Calculations on In2O(PO4) in No. 2 with r²SCAN yield a vibrational contribution to the entropy at 50 K of 12.0 J/(mol K), a vibrational contribution to the entropy at 100 K of 41.6 J/(mol K), a vibrational contribution to the entropy at 200 K of 102.4 J/(mol K), a vibrational contribution to the entropy at 298 K of 152.8 J/(mol K), a vibrational contribution to the entropy at 600 K of 265.6 J/(mol K) and a vibrational contribution to the entropy at 1000 K of 360.0 J/(mol K).
Calculations on potassium erbium double sulfate (KEr(SO4)2) in No. 14 with r²SCAN yield a vibrational contribution to the entropy at 50 K of 23 J/(mol K), a vibrational contribution to the entropy at 100 K of 72 J/(mol K), a vibrational contribution to the entropy at 200 K of 163 J/(mol K), a vibrational contribution to the entropy at 298 K of 234 J/(mol K), a vibrational contribution to the entropy at 600 K of 395 J/(mol K) and a vibrational contribution to the entropy at 1000 K of 533 J/(mol K).
With r2SCAN+rVV10, we obtain for ordered Cd0.5Zn0.5Te in No. 8 a vibrational contribution to the entropy at 50 K of 17.6 J/(mol K), a vibrational contribution to the entropy at 100 K of 39.6 J/(mol K), a vibrational contribution to the entropy at 200 K of 69.8 J/(mol K), a vibrational contribution to the entropy at 298 K of 88.8 J/(mol K), a vibrational contribution to the entropy at 600 K of 123.0 J/(mol K) and a vibrational contribution to the entropy at 1000 K of 148.4 J/(mol K).
With r²SCAN, we obtain for ZnMnCr4S8 in No. 216 a vibrational contribution to the entropy at 50 K of 18 J/(mol K), a vibrational contribution to the entropy at 100 K of 80 J/(mol K), a vibrational contribution to the entropy at 200 K of 224 J/(mol K), a vibrational contribution to the entropy at 298 K of 340 J/(mol K), a vibrational contribution to the entropy at 600 K of 567 J/(mol K) and a vibrational contribution to the entropy at 1000 K of 742 J/(mol K).
Calculations on stannite-type copper zinc silicon selenide (Cu2ZnSiSe4) with r²SCAN yield a vibrational contribution to the entropy at 50 K of 36.0 J/(mol K), a vibrational contribution to the entropy at 100 K of 101.6 J/(mol K), a vibrational contribution to the entropy at 200 K of 206.4 J/(mol K), a vibrational contribution to the entropy at 298 K of 277.6 J/(mol K), a vibrational contribution to the entropy at 600 K of 412.0 J/(mol K) and a vibrational contribution to the entropy at 1000 K of 512.8 J/(mol K).
Calculations on MgNi3C in No. 221 with r²SCAN yield a vibrational contribution to the entropy at 50 K of 14.5 J/(mol K), a vibrational contribution to the entropy at 100 K of 45.5 J/(mol K), a vibrational contribution to the entropy at 200 K of 99.0 J/(mol K), a vibrational contribution to the entropy at 298 K of 138.0 J/(mol K), a vibrational contribution to the entropy at 600 K of 217.5 J/(mol K) and a vibrational contribution to the entropy at 1000 K of 279.0 J/(mol K).
Calculations on AgZnF4 in No. 14 with r²SCAN yield a vibrational contribution to the entropy at 50 K of 16.2 J/(mol K), a vibrational contribution to the entropy at 100 K of 52.2 J/(mol K), a vibrational contribution to the entropy at 200 K of 119.4 J/(mol K), a vibrational contribution to the entropy at 298 K of 169.2 J/(mol K), a vibrational contribution to the entropy at 600 K of 266.4 J/(mol K) and a vibrational contribution to the entropy at 1000 K of 341.4 J/(mol K).
With r2SCAN+rVV10, we obtain for BiSF in No. 62 a vibrational contribution to the entropy at 50 K of 15.6 J/(mol K), a vibrational contribution to the entropy at 100 K of 38.4 J/(mol K), a vibrational contribution to the entropy at 200 K of 77.1 J/(mol K), a vibrational contribution to the entropy at 298 K of 103.8 J/(mol K), a vibrational contribution to the entropy at 600 K of 154.2 J/(mol K) and a vibrational contribution to the entropy at 1000 K of 192.0 J/(mol K).